First-principles data

compound, space group, theory, result
antifluorite dipotassium selenide, #225, PBEsol, unit cell volume (Z = 4) 440.8 Å³; volume per atom 36.74 Å³
ordered InSe0.5S0.5, #187, PBE+D3(BJ), unit cell volume 222.1 Å³; number of atoms in the cell 8; volume per atom 27.76 Å³
KBe4Sb3, #123, MACE-MPA-0 (machine-learned potential), unit cell volume 174.8 Å³; number of formula units Z 1; volume per atom 21.85 Å³
ThFe2P2, I4/mmm, r²SCAN, unit cell volume (10 atoms) 153.3 Å³; volume per atom 15.33 Å³
B2 OsAl, -, r²SCAN, unit cell volume (2 atoms) 26.92 Å³
half-Heusler TiPtSn, -, vdW-DF-cx, unit cell volume (Z = 4) 234.0 Å³
W6Cu7, R-3m, EAM (force field), "unit cell volume (hexagonal axes, Z = 3) 538.7 Å³"
Ti3TaSi2Ge2, Pmmm, r²SCAN, unit cell volume (8 atoms) 124.4 Å³
KTiO2, #166, r²SCAN+U, "unit cell volume (hexagonal axes, 12 atoms) 155.4 Å³"
Ir2Pt4InSn, #123, r²SCAN, unit cell volume 127.4 Å³; number of atoms in the cell 8
BaSnTe, #187, PBEsol, unit cell volume 102.6 Å³; number of atoms in the cell 3; volume per atom 34.19 Å³
Ba3Sr2CaF6, #12, PBEsol, unit cell volume (Z = 2) 643.2 Å³
Zr3Ti3C4, #156, MACE-MPA-0 (machine-learned potential), unit cell volume 143.3 Å³; number of formula units Z 1; volume per atom 14.33 Å³
NaCaIrH6, #119, r²SCAN, unit cell volume 184.9 Å³; number of atoms in the cell 18; volume per atom 10.27 Å³
Fe5CoRh2, I4/mmm, PBEsol, unit cell volume 194.3 Å³; number of atoms in the cell 16
Li3SrAlTe4, #215, LDA, unit cell volume 267.3 Å³; number of formula units Z 1; volume per atom 29.70 Å³
Ti5O, #15, MACE-MPA-0 (machine-learned potential), unit cell volume (24 atoms) 355.8 Å³; volume per atom 14.83 Å³
Cu2FeAlO5, #2, r²SCAN+U, unit cell volume (18 atoms) 183.4 Å³
CaBePH, #186, r²SCAN, unit cell volume (8 atoms) 110.6 Å³; volume per atom 13.83 Å³
CsAl(CN2)2, #43, r²SCAN, unit cell volume 1311 Å³; number of formula units Z 8; volume per atom 20.48 Å³
CdMg2Zn2SeTe4, Cm, r²SCAN, unit cell volume 1221 Å³; number of formula units Z 4; volume per atom 30.52 Å³
Ba2SnNbO6, #225, OFR2, unit cell volume (Z = 4) 590.5 Å³
K3Rb3H4F2, C2, r²SCAN, unit cell volume 555.1 Å³; number of formula units Z 2
scandium orthoaluminate, #61, r²SCAN, unit cell volume (Z = 16) 928.0 Å³; volume per atom 11.60 Å³